Computed values

PNSe [I2_12_12_1] was studied in DFT-LDA, where its K_0 equals 33 GPa. Within r²SCAN, Ba2Cu3AlGe4 [P-4m2] is found to have a reflection dip wavelength λ_dip of 620 nm and a reflectance at the dip of 39 %.